DFT results

Q: What does PBEsol+DMFT give for VPSe [No. 71] ((001) biaxial strain, ε = +1.5%)?
A: The Sommerfeld parameter γ is 13.833 mJ/(mol K²).